With r²SCAN+U, we obtain for Sr3TiMoO7 (Imm2) a max. atomic-sphere spin moment m$_{s}$ of 1.00 μB.
With r2SCAN, we obtain for Mo$_{3}$S$_{4}$ (P-1, No. 2) a max. atomic-sphere spin moment m$_{s}$ of 0.28 μB.
Calculations on Sr$_{3}$FeSb$_{2}$O$_{9}$ (C2/m, No. 12) with r²SCAN+U yield a max. atomic-sphere spin moment m$_{s}$ of 3.38 μB.
With r²SCAN+U, we obtain for BiCr(PO$_{4}$)$_{2}$ (P-3m1, No. 164) a max. atomic-sphere spin moment m$_{s}$ of 2.41 μB.
Calculations on TlAgOsCl6 (C2) with r²SCAN+rVV10 yield a max. atomic-sphere spin moment m$_{s}$ of 1.13 μB.
Calculations on MnPtZn$_{2}$ (I4/mmm, No. 139) with r2SCAN yield a max. atomic-sphere spin moment m$_{s}$ of 3.97 μB.
Calculations on Bi$_{2}$MgNiO$_{6}$ (P2$_{1}$/c, No. 14) with r²SCAN+U yield a max. atomic-sphere spin moment m$_{s}$ of 1.67 μB, an avg. spin splitting (VBM − 1 eV to VBM) of 0.035 eV, an average spin splitting within 1 eV above the conduction band minimum of 0.043 eV, a highest degree of spin polarisation of an electric current of 30 % and an altermagnetic stabilisation energy, min E$_{other}$ − min E$_{AM}$ of 20 meV per magnetic atom.
With r2SCAN, we obtain for YCo2Sn2 (P21/m) a max. atomic-sphere spin moment m$_{s}$ of 1.43 μB.